{"formula": "Cu3Pt2Co2", "sg": "C2/m, no. 12", "xc": "PBEsol+DMFT", "Sommerfeld constant [mJ/(mol K²)]": 206.64}
{"formula": "Ti2Mn2RhIrAl2", "sg": "P-4m2", "xc": "DFT-r2SCAN", "ΔE_hull [meV per atom]": 25, "crystal binding energy relative to isolated atoms [eV per atom]": 5.15, "DOS(EF) [per eV per atom]": 0.26, "γ_bare [mJ/(mol K²)]": 4.88, "theoretical density [g cm⁻³]": 8.33, "ΔEf with SOC [eV per atom]": -0.703}
{"formula": "Al3Rh2Hf3", "sg": "P-62m, no. 189", "xc": "DFT-r2SCAN", "ΔE_hull [meV per atom]": 106, "crystal binding energy relative to isolated atoms [eV per atom]": 5.79, "DOS(EF) [per eV per atom]": 0.40, "γ_bare [mJ/(mol K²)]": 7.52, "theoretical density [g cm⁻³]": 9.51, "ΔEf with SOC [eV per atom]": -0.701}
{"formula": "Ba3SrNi", "sg": "Cc", "xc": "r2SCAN+rVV10", "ΔE_hull [meV per atom]": 53, "crystal binding energy relative to isolated atoms [eV per atom]": 2.67, "DOS(EF) [per eV per atom]": 0.66, "γ_bare [mJ/(mol K²)]": 7.80, "theoretical density [g cm⁻³]": 3.75}
{"formula": "Al2ZnAg3", "sg": "Imma, no. 74", "xc": "DFT-r2SCAN", "ΔE_hull [meV per atom]": 51, "crystal binding energy relative to isolated atoms [eV per atom]": 2.87, "DOS(EF) [per eV per atom]": 0.28, "γ_bare [mJ/(mol K²)]": 3.90, "theoretical density [g cm⁻³]": 7.65}
{"formula": "AgZnNiF6", "sg": "C2/c", "xc": "r2SCAN+U", "vibrational entropy at 50 K [J/(mol K)]": 18.9, "vibrational entropy at 100 K [J/(mol K)]": 64.8, "vibrational entropy at 200 K [J/(mol K)]": 157.5, "vibrational entropy at 298 K [J/(mol K)]": 230.4, "vibrational entropy at 600 K [J/(mol K)]": 375.3, "vibrational entropy at 1000 K [J/(mol K)]": 487.8}
{"formula": "ZnPt4La", "sg": "P-6m2, no. 187", "xc": "DFT-r2SCAN", "ΔE_hull [meV per atom]": 51, "crystal binding energy relative to isolated atoms [eV per atom]": 5.55, "DOS(EF) [per eV per atom]": 0.63, "γ_bare [mJ/(mol K²)]": 8.94, "theoretical density [g cm⁻³]": 14.76, "ΔEf with SOC [eV per atom]": -0.839}
{"formula": "Hf4N3", "sg": "R3m, no. 160", "xc": "r2SCAN, harmonic", "r2SCAN vibrational entropy at 298 K [J/(mol K)]": 170.8, "max. phonon frequency at q = 0 (r2SCAN, without NAC) [cm-1]": 561, "wavenumber of the largest imaginary mode at the r²SCAN level (written as negative, 0 if absent) [cm-1]": 0, "r2SCAN-calculated lowest optical vibrational frequency at Γ (minus sign for imaginary modes) [cm-1]": 60, "phonon DOS centroid (r2SCAN) [cm-1]": 296, "zero-point energy (ZPE) calculated with r2SCAN [meV per atom]": 55.0}
{"formula": "ZrYS", "sg": "P4/nmm, no. 129", "xc": "DFT-r2SCAN", "ΔE_hull [meV per atom]": 48, "crystal binding energy relative to isolated atoms [eV per atom]": 5.72, "DOS(EF) [per eV per atom]": 0.43, "γ_bare [mJ/(mol K²)]": 3.06, "theoretical density [g cm⁻³]": 5.17}
{"formula": "Ag2Co3Mo3", "sg": "Pmm2, no. 25", "xc": "PBEsol+DMFT", "Sommerfeld constant [mJ/(mol K²)]": 65.512}
{"formula": "Be2Ge2As3P", "sg": "C2", "xc": "DFT-r2SCAN", "molar heat capacity at constant volume at 50 K [J/(mol K)]": 33.6, "molar heat capacity at constant volume at 100 K [J/(mol K)]": 83.2, "molar heat capacity at constant volume at 200 K [J/(mol K)]": 140.8, "molar heat capacity at constant volume at 298 K [J/(mol K)]": 166.4, "molar heat capacity at constant volume at 600 K [J/(mol K)]": 190.4, "molar heat capacity at constant volume at 1000 K [J/(mol K)]": 196.0}
{"formula": "Au3SrSb2", "sg": "P-1, no. 2", "xc": "r2SCAN+rVV10", "ΔE_hull [meV per atom]": 58, "crystal binding energy relative to isolated atoms [eV per atom]": 3.62, "DOS(EF) [per eV per atom]": 0.16, "γ_bare [mJ/(mol K²)]": 2.28, "theoretical density [g cm⁻³]": 10.6, "ΔEf with SOC [eV per atom]": -0.452}
{"formula": "Be2SiO4", "sg": "R-3", "xc": "first-order quasi-harmonic phonons in HSE06 (with r2SCAN's k-mesh correction)", "HSE06 direction-averaged linear CTE at 300 K [10⁻⁶/K]": 3.0, "average linear CTE (300–1000 K, HSE06) [10⁻⁶/K]": 5.5, "HSE06 Grüneisen parameter γ at 300 K": 0.65, "HSE06 thermal pressure coefficient at 300 K [MPa/K]": 1.66, "HSE06 bulk modulus (Reuss average) at 300 K [GPa]": 183.5, "isobaric molar heat capacity at 300 K using the HSE06 hybrid functional [J/(mol K)]": 95.9, "experiment": "linear thermal expansion coefficient = 6.4 10⁻⁶/K (phenacite), Grüneisen parameter = 1.02 (phenacite, high-temperature limit, thermal expansion), bulk modulus = 212.8 GPa (phenacite, single crystal, 298 K, adiabatic), heat capacity = 95.8 J/(mol K) (phenakite, 298 K)"}
{"formula": "Co2TiGe", "sg": "Pm-3m, no. 221", "xc": "PBEsol+DMFT", "Sommerfeld constant [mJ/(mol K²)]": 22.092}
{"formula": "Zr3NbRu4B8", "sg": "Pm", "xc": "r2SCAN, harmonic", "r2SCAN ratio of the top to the bottom of the first phonon gap (1 if gapless)": 1.63, "zero-point energy (ZPE) calculated with r2SCAN [meV per atom]": 71.5, "r2SCAN vibrational entropy at 298 K [J/(mol K)]": 294}
{"formula": "Pt3Co3WTi", "sg": "P-4m2, no. 115", "xc": "PBEsol+DMFT", "Sommerfeld constant [mJ/(mol K²)]": 56.088}
{"formula": "VZr2C3", "sg": "P-3m1, no. 164", "xc": "PBEsol+DMFT", "Sommerfeld constant [mJ/(mol K²)]": 7.746}
{"formula": "lanthanum calcium borate (CaLa2B10O19)", "sg": "C2, no. 5", "xc": "DFT-r2SCAN", "vibrational entropy at 50 K [J/(mol K)]": 19, "vibrational entropy at 100 K [J/(mol K)]": 83, "vibrational entropy at 200 K [J/(mol K)]": 234, "vibrational entropy at 298 K [J/(mol K)]": 381, "vibrational entropy at 600 K [J/(mol K)]": 755, "vibrational entropy at 1000 K [J/(mol K)]": 1110}
{"formula": "CoYbGe2", "sg": "Cmcm, no. 63", "xc": "DFT-r2SCAN", "molar heat capacity at constant volume at 50 K [J/(mol K)]": 36.8, "molar heat capacity at constant volume at 100 K [J/(mol K)]": 67.6, "molar heat capacity at constant volume at 200 K [J/(mol K)]": 88.8, "molar heat capacity at constant volume at 298 K [J/(mol K)]": 94.4, "molar heat capacity at constant volume at 600 K [J/(mol K)]": 98.4, "molar heat capacity at constant volume at 1000 K [J/(mol K)]": 99.2}
{"formula": "A15 Mo3Ge", "xc": "DFT-PBEsol", "mean linear thermal expansivity at 300 K [10⁻⁶/K]": 6.328, "overall Grueneisen parameter (T = 300 K)": 1.873, "heat capacity Cp at 300 K [J/(mol K)]": 94.48, "entropy S at T = 298.15 K [J/(mol K)]": 113.72}
{"formula": "TiTa", "sg": "P4/mmm", "xc": "DFT-r2SCAN", "ΔE_hull [meV per atom]": 79, "crystal binding energy relative to isolated atoms [eV per atom]": 6.25, "DOS(EF) [per eV per atom]": 1.43, "γ_bare [mJ/(mol K²)]": 6.74, "theoretical density [g cm⁻³]": 10.74, "ΔEf with SOC [eV per atom]": 0.069}
{"formula": "InZnNi6", "sg": "P4/mmm, no. 123", "xc": "DFT-r2SCAN", "ΔE_hull [meV per atom]": 59, "crystal binding energy relative to isolated atoms [eV per atom]": 4.03, "DOS(EF) [per eV per atom]": 0.63, "γ_bare [mJ/(mol K²)]": 11.92, "theoretical density [g cm⁻³]": 9.32}
{"formula": "Al3Au2PtTi2Hf", "sg": "Amm2, no. 38", "xc": "PBEsol+DMFT", "Sommerfeld constant [mJ/(mol K²)]": 10.098}
{"formula": "IrZnBa2O6", "sg": "Fm-3m, no. 225", "xc": "DFT-r2SCAN", "molar heat capacity at constant volume at 50 K [J/(mol K)]": 45, "molar heat capacity at constant volume at 100 K [J/(mol K)]": 107, "molar heat capacity at constant volume at 200 K [J/(mol K)]": 175, "molar heat capacity at constant volume at 298 K [J/(mol K)]": 207, "molar heat capacity at constant volume at 600 K [J/(mol K)]": 237, "molar heat capacity at constant volume at 1000 K [J/(mol K)]": 245}